DFT results

| crystal | space group | theory | result |
|---|---|---|---|
| Ba2SeH2 | I4/mmm | AFQMC | E_coh 3.509 eV per atom |
| Ba3SrMg | C2/m, no. 12 | r²SCAN | E_coh 1.92 eV per atom; calculated density 3.18 g/cc |